Computed values

r²SCAN+U+rVV10 run on Cs4NaMn3Br12 [No. 229] finished: conventional cell volume (40 atoms) = 1256 Å³
HISS run on Cs2TeS2 [No. 36] finished: conventional cell volume (20 atoms) = 740.3 Å³
r²SCAN run on α-OsP4 finished: conventional cell volume = 155.2 Å³, number of atoms in the cell = 10
PET-OMat-S (machine-learned potential) run on Sc2FeAlO6 [No. 225] finished: conventional cell volume = 400.5 Å³, number of atoms in the cell = 40
r²SCAN+rVV10 run on Lu6UO12 [No. 148] finished: conventional cell volume (hexagonal axes, Z = 3) = 752.4 Å³
HSE run on TaPd5Zn4 [No. 123] finished: conventional cell volume (10 atoms) = 145.3 Å³
r²SCAN+rVV10 run on KLiPt3Zn2Ga3 [No. 129] finished: conventional cell volume = 354.0 Å³, number of atoms in the cell = 20
GGA-PBE run on rocksalt SrO finished: conventional cell volume (Z = 4) = 140.2 Å³